## CeSrLi<sub>2</sub>F<sub>8</sub> (I-4)
r2SCAN results
unit cell volume: 313.9 Å³
number of atoms in the cell: 24

## Hg<sub>3</sub>Te<sub>2</sub>F<sub>2</sub> (I2<sub>1</sub>3)
r2SCAN+rVV10 results
unit cell volume: 707.6 Å³
number of formula units Z: 4